[DFT-r2SCAN] Ce2Cr2Mn6Al9 (space group R-3m): magnetic moment = 18.01 μB per formula unit